Calculated properties

## orthorhombic MgSnN$_{2}$, tin-site aluminum (Al$_{\mathrm{Sn}}$), in equilibrium with the phases into which the crystal would decompose
r2SCAN with HSE06 band edges results
remark: further charges may be stable
defect formation energy ΔH$_{D}$,q (q = 0, E$_{F}$ = E$_{V}$): 1.93 eV
defect formation energy ΔH$_{D}$,q (q = -1, E$_{F}$ = E$_{V}$): 2.60 eV

## Pb0.933Ag0.067Te in Fm-3m, random alloy
r2SCAN+rVV10 results
mixing energy: 20.9 meV atom⁻¹
interaction parameter of mixing Ω$_{mix}$: 0.672 eV per shared site
net spin magnetic moment per atom: 0.00 μB/atom
mass per unit volume: 8.15 g/cc
excess volume relative to Vegard's law: -0.1 %